GaNiTa4 (I422) by r2SCAN meta-GGA -> volume of the unit cell (Z = 2) 193.6 Å³
Sc3CuO5 (P2_1/m) by r2SCAN meta-GGA -> volume of the unit cell (Z = 4) 449.3 Å³, volume per atom 12.48 Å³